| formula | symmetry | theory | computed band gap [eV] |
|---|---|---|---|
| Li2SiN2 | I-42d | evGW0 | 5.97 |